Calculated properties

BaGeMg3N4 (Cm) / r²SCAN / cell volume V 245.9 Å³ / number of atoms in the cell 18
NdSe2 (neodymium diselenide) (P21/c) / r²SCAN+rVV10 / cell volume V (Z = 4) 297.0 Å³
Ga2AsSb (P3m1) / SevenNet-0 (machine-learned potential) / cell volume V (4 atoms) 107.0 Å³ / volume per atom 26.76 Å³
Ir2Se2SnTe (P21) / r²SCAN+rVV10 / cell volume V (Z = 2) 243.8 Å³